At the r2SCAN-L level, MgCu2-type CaAl$_{2}$ shows a lattice constant a of 7.924 Å. Measurements on it find a = 8.035 Å (MgCu2 type).